Computed values

HSEsol run on Ga2AlInP3As (space group Cm, #8) finished: conventional cell volume = 347.6 Å³, number of atoms in the cell = 16